Crystal  System  Method  Remark  Formation energy of the +1 charge state [eV]  Formation energy of the 0 charge state [eV]  Formation energy of the -1 charge state [eV]  Formation energy of the -2 charge state [eV]  Formation energy of the -3 charge state [eV]
non-crystalline O-Zr (33.3 at.% Zr, balance O)  substitutional Rh impurity at the Zr site, averaged over sites, EF = E_VBM, chemical potentials from fcc Rh and ω-phase Zr  r²SCAN  the same calculation in HSE06 failed its lab check; a learned potential made the glass  8.62  9.39  10.82  13.59  16.77